compound; space group; case; method; result
LiNbO3-type SnZnO3; R3c, rhombohedral; Mn in an interstitial position (Mn_{i}); r²SCAN, against HSE06's band edges; ionisation energy of the defect's deepest level with respect to the closer band edge 1.36 eV
ordered Sn0.75Ge0.25O2; Immm, orthorhombic; S in an interstitial position (S_{i}); r²SCAN, against HSE06's band edges; ionisation energy of the defect's deepest level with respect to the closer band edge 0.89 eV
SnAlAgSe4; Imma, orthorhombic; Be incorporated on the Al sublattice (Be_{Al}); r²SCAN, against HSE06's band edges; "ionisation energy of the defect's deepest level with respect to the closer band edge 0.16 eV; acceptor level above the VBM 0.16 eV; classical carrier capture barrier ΔEb 0.25 eV; peak position of the acceptor luminescence band 0.34 eV"